Q: What does r²SCAN give for SrCuP (space group P-6m2)?
A: The unit cell volume is 62.28 Å³ and the number of atoms in the cell is 3.

Task: estimate the r²SCAN result for Ta5CN4 (space group P63/mmc).
Answer: volume of the conventional unit cell 216.6 Å³ and number of formula units Z 2